We ran r2SCAN+rVV10 on BaAgSb (I4_1md, #109) and found that its main component Vzz of the EFG tensor at Sb is -16.5 ×10²¹ V/m², its EFG asymmetry parameter η at the Sb site is 0.12, its Sb NQCC (absolute value) is 217 MHz and its max. NQR freq. (Sb) is 64.8 MHz. When TiNb2AuN (P4/mmm, #123) is calculated with r2SCAN meta-GGA, the main component Vzz of the EFG tensor at Ti is -5.97 ×10²¹ V/m², the EFG asymmetry parameter η at the Ti site is 0.00, the Ti NQCC (absolute value) is 35.7 MHz, the max. NQR freq. (Ti) is 7.64 MHz, the main component Vzz of the EFG tensor at Nb is -13.2 ×10²¹ V/m² and the EFG asymmetry parameter η at the Nb site is 0.58.